Q: What does optB86b-vdW give for Cu8SnSi [P4/m]?
A: The cell volume is 127.6 Å³, the number of atoms in the cell is 10 and the volume per atom is 12.76 Å³.

Task: estimate the MACE-MPA-0 (machine-learned potential) result for KLi7O4 [P-43m].
Answer: conventional cell volume (12 atoms) 122.2 Å³

Task: estimate the r²SCAN result for SrB6O10 [P1].
Answer: unit cell volume (17 atoms) 135.7 Å³

Task: estimate the HISS result for CaAgBi [P63mc].
Answer: unit cell volume (6 atoms) 160.8 Å³

Q: What does HSE06 give for SrIn2O4 [P21]?
A: The unit-cell volume is 432.9 Å³ and the number of atoms in the cell is 28.

Task: estimate the r²SCAN+D3(BJ) result for Mo4Se5Te3 [P3m1].
Answer: volume of the unit cell (12 atoms) 266.4 Å³ and volume per atom 22.20 Å³

Q: What does PBEsol give for Ca3La3Pb2 [R-3m]?
A: The conventional cell volume (hexagonal axes) is 752.3 Å³ and the number of atoms in the cell is 24.

Q: What does r²SCAN give for La3In [I4/mmm]?
A: The unit cell volume is 260.2 Å³ and the number of formula units Z is 2.

Task: estimate the r²SCAN result for SrAu2Ge2 [P4/nmm].
Answer: unit cell volume (Z = 2) 215.1 Å³ and volume per atom 21.51 Å³

Q: What does SevenNet-l3i5 (machine-learned potential) give for MgTiNi4 [F-43m]?
A: The cell volume (24 atoms) is 303.0 Å³ and the volume per atom is 12.62 Å³.

Q: What does r²SCAN give for Ga2S3 [I41md]?
A: The conventional cell volume (20 atoms) is 488.9 Å³.

Task: estimate the HSE06 result for Zr2AlC [R3m].
Answer: conventional cell volume (hexagonal axes) 206.7 Å³ and number of formula units Z 3

Q: What does MACE-MPA-0 (machine-learned potential) give for Nb6MoMn [Pmmm]?
A: The unit cell volume (8 atoms) is 136.0 Å³.

Task: estimate the PBEsol result for Co2Ni2As3P [Pmm2].
Answer: cell volume 105.0 Å³ and number of formula units Z 1

Q: What does r²SCAN give for Pr2Pd2Cd [P4/mbm]?
A: The unit-cell volume (Z = 2) is 241.0 Å³.

Q: What does PBEsol give for MgCu2SnTeSe3 [Cm]?
A: The cell volume V is 399.0 Å³, the number of atoms in the cell is 16 and the volume per atom is 24.94 Å³.

Task: estimate the r²SCAN result for trigonal K2GeF6.
Answer: unit cell volume (9 atoms) 125.7 Å³

Q: What does PBEsol give for SrAl2O4 [C2]?
A: The conventional cell volume (28 atoms) is 383.9 Å³.

Task: estimate the PBEsol result for Cs4OI2 [I4/mmm].
Answer: volume of the unit cell (14 atoms) 637.8 Å³

Task: estimate the r²SCAN+U result for Li3Ti2V3O10 [P-1].
Answer: conventional cell volume (18 atoms) 183.4 Å³

Task: estimate the PBEsol result for NbMnCoPt [Pmmm].
Answer: volume of the conventional unit cell 52.75 Å³ and number of formula units Z 1

Q: What does r²SCAN give for Ti9In3O2 [C2]?
A: The unit-cell volume (28 atoms) is 439.0 Å³.

Task: estimate the PET-OMat-S (machine-learned potential) result for InGaN2 [R3m].
Answer: unit cell volume (hexagonal axes) 166.9 Å³ and number of formula units Z 3

Task: estimate the PBEsol+D3 result for Hg2AlIn3Te8 [C2].
Answer: unit-cell volume 920.8 Å³ and number of formula units Z 2

Q: What does r²SCAN give for BaCaSiO4 [Pnma]?
A: The conventional cell volume (28 atoms) is 411.9 Å³.

Q: What does EAM (force field) give for W3Ta5 [P2/m]?
A: The volume of the unit cell (8 atoms) is 136.9 Å³ and the volume per atom is 17.11 Å³.

Q: What does r²SCAN give for Nb3Al2N [P4132]?
A: The volume of the conventional unit cell (Z = 4) is 348.0 Å³.

Task: estimate the PET-OMat-S (machine-learned potential) result for Co5AgCu [I4mm].
Answer: cell volume V (Z = 2) 168.5 Å³ and volume per atom 12.04 Å³

Q: What does PET-MAD-S 1.6 (machine-learned potential) give for SbTeSe [C2/m]?
A: The unit cell volume (12 atoms) is 407.2 Å³.

Task: estimate the optB86b-vdW result for CaLuGaSi [Amm2].
Answer: cell volume V (8 atoms) 178.9 Å³

Q: What does LDA give for rhombohedral Bi2Se3?
A: The conventional cell volume (hexagonal axes, 15 atoms) is 408.7 Å³ and the volume per atom is 27.25 Å³.

Q: What does PBEsol give for Ag2S [Cmce]?
A: The unit cell volume (Z = 4) is 212.7 Å³ and the volume per atom is 17.73 Å³.